Calculated properties

According to r²SCAN+U, W2AlNiO8 [P1] has a volume of the unit cell of 247.9 Å³, a number of atoms in the cell of 24 and a volume per atom of 10.33 Å³.

At the MACE-MPA-0 (machine-learned potential) level, ScLaMgO4 [I4mm] shows a volume of the unit cell (14 atoms) of 176.8 Å³.

At the PET-OMat-S (machine-learned potential) level, B2 CoAl shows a volume of the unit cell (Z = 1) of 23.18 Å³.

According to r²SCAN+rVV10, Fr2NaAsI6 [Fm-3m] has a volume of the unit cell of 1680 Å³, a number of atoms in the cell of 40 and a volume per atom of 41.99 Å³.

According to LDA, InB2P2Sb [P3m1] has a volume of the unit cell (Z = 1) of 105.4 Å³.

According to r2SCAN, Al3FeSi2 [I4cm] has a volume of the unit cell (Z = 4) of 343.0 Å³.

According to BLYP+U, LuNaSe2 [R-3m] has a volume of the unit cell (hexagonal axes, Z = 3) of 317.2 Å³ and a volume per atom of 26.43 Å³.

At the PBE level, La2ScGaO6 [P-6m2] shows a volume of the unit cell of 148.6 Å³ and a number of formula units Z of 1.

At the r²SCAN+U level, Ta2FeS6 [P1] shows a volume of the unit cell (Z = 1) of 190.4 Å³ and a volume per atom of 21.16 Å³.

According to PBE, NiCoAs2 [P-3m1] has a volume of the unit cell of 56.54 Å³, a number of atoms in the cell of 4 and a volume per atom of 14.13 Å³.

At the PBE level, MgZrCo4 [F-43m] shows a volume of the unit cell (Z = 4) of 321.6 Å³.

At the SCAN level, epsilon-NbN shows a volume of the unit cell of 86.07 Å³ and a number of atoms in the cell of 8.

According to CHGNet 0.3.0 (machine-learned potential), ZrGeSiO6 [P2] has a volume of the unit cell of 167.9 Å³, a number of atoms in the cell of 9 and a volume per atom of 18.66 Å³.

At the r²SCAN+rVV10 level, InCoZr [Pmma] shows a volume of the unit cell of 317.9 Å³ and a number of atoms in the cell of 18.

At the r2SCAN level, OsBeSi [I4mm] shows a volume of the unit cell (Z = 2) of 67.93 Å³.

At the PBEsol level, Cd2AsCl [P3m1] shows a volume of the unit cell of 115.0 Å³ and a number of formula units Z of 1.

According to r²SCAN+D4, BiGa2Te2 [P-3m1] has a volume of the unit cell (Z = 2) of 324.8 Å³.

At the r2SCAN level, In4Ni2Mg [R-3m] shows a volume of the unit cell (hexagonal axes) of 435.3 Å³, a number of formula units Z of 3 and a volume per atom of 20.73 Å³.

At the r2SCAN level, Zn4Sr2Ge3Si [P-4m2] shows a volume of the unit cell of 198.8 Å³ and a number of formula units Z of 1.

At the r2SCAN level, InZnAgLa [F-43m] shows a volume of the unit cell (Z = 4) of 362.1 Å³.

At the r2SCAN level, Os4Tc4CN [R-3m] shows a volume of the unit cell (hexagonal axes) of 369.0 Å³, a number of atoms in the cell of 30 and a volume per atom of 12.30 Å³.

At the PBEsol level, Cd4S3Se [Pmm2] shows a volume of the unit cell of 204.1 Å³ and a number of formula units Z of 1.

According to PBE+U, CoFe12Eu [Fm-3c] has a volume of the unit cell of 1534 Å³, a number of formula units Z of 8 and a volume per atom of 13.70 Å³.

At the MACE-MPA-0 (machine-learned potential) level, Cd3HgS2Se2 [Pmm2] shows a volume of the unit cell of 227.5 Å³, a number of formula units Z of 1 and a volume per atom of 28.44 Å³.